{"compound": "LaZrCu", "space_group": "Cmcm", "method": "MACE-MPA-0 (machine-learned potential)", "unit cell volume (12 atoms) [Å³]": 285.6}
{"compound": "La3ScAl2O9", "space_group": "P-3c1", "method": "r2SCAN", "unit cell volume [Å³]": 350.7, "number of atoms in the cell": 30}
{"compound": "Hf2TiAlC4", "space_group": "Pmmm", "method": "r2SCAN", "unit cell volume [Å³]": 91.28, "number of formula units Z": 1}
{"compound": "niobium dioxide (NbO2)", "space_group": "I41/a", "method": "MACE-MPA-0 (machine-learned potential)", "unit cell volume (Z = 16) [Å³]": 586.0, "volume per atom [Å³]": 12.21}